{"formula": "orthorhombic TaRh", "sg": "Pmma", "xc": "PBEsol+DMFT", "Sommerfeld parameter γ [mJ/(mol K²)]": 4.434}
{"formula": "tetragonal Hf3TiCN3", "sg": "I4mm", "xc": "PBEsol+DMFT", "Sommerfeld parameter γ [mJ/(mol K²)]": 6.264}
{"formula": "orthorhombic Mg2NiS4", "sg": "Imma", "xc": "PBEsol+DMFT", "Sommerfeld parameter γ [mJ/(mol K²)]": 8.036}
{"formula": "hexagonal TaTiPtAl3", "sg": "P63mc", "xc": "PBEsol+DMFT", "Sommerfeld parameter γ [mJ/(mol K²)]": 12.456}
{"formula": "tetragonal MgZrCoIn", "sg": "P4/nmm", "xc": "PBEsol+DMFT", "Sommerfeld parameter γ [mJ/(mol K²)]": 3.544}
{"formula": "orthorhombic NbCuZn2", "sg": "Cmmm", "xc": "PBEsol+DMFT", "Sommerfeld parameter γ [mJ/(mol K²)]": 3.628}
{"formula": "cubic MoCo2Al", "sg": "Fm-3m", "xc": "PBEsol+DMFT", "Sommerfeld parameter γ [mJ/(mol K²)]": 49.68}
{"formula": "hexagonal TiZn3(0001) surface", "sg": "P63/mmc", "case": "4.3 Å slab", "xc": "PBEsol+DMFT", "Sommerfeld parameter γ [mJ/(mol K²)]": 5.264}
{"formula": "orthorhombic V2MoGe6(001) surface", "sg": "C222", "case": "6.6 Å slab", "xc": "PBEsol+DMFT", "Sommerfeld parameter γ [mJ/(mol K²)]": 64.332}
{"formula": "orthorhombic TaCo5(100) surface", "sg": "Cmmm", "case": "5.3 Å slab", "xc": "PBEsol+DMFT", "Sommerfeld parameter γ [mJ/(mol K²)]": 130.80}
{"formula": "tetragonal Fe2RuAl3", "sg": "P4/mmm", "xc": "PBEsol+DMFT", "Sommerfeld parameter γ [mJ/(mol K²)]": 43.428}
{"formula": "hexagonal Co3N", "sg": "P6322", "case": "biaxially strained by -0.8% in the (10-10) plane", "xc": "PBEsol+DMFT", "Sommerfeld parameter γ [mJ/(mol K²)]": 40.68}
{"formula": "tetragonal LaCoBN", "sg": "P4/nmm", "xc": "PBEsol+DMFT", "Sommerfeld parameter γ [mJ/(mol K²)]": 2.240}
{"formula": "tetragonal VW7", "sg": "P4/mmm", "xc": "PBEsol+DMFT", "Sommerfeld parameter γ [mJ/(mol K²)]": 8.112}
{"formula": "La2CoGa", "sg": "R3m", "xc": "PBEsol+DMFT", "Sommerfeld parameter γ [mJ/(mol K²)]": 9.212}
{"formula": "tetragonal Li4Ni", "sg": "I4/mmm", "xc": "PBEsol+DMFT", "Sommerfeld parameter γ [mJ/(mol K²)]": 9.375}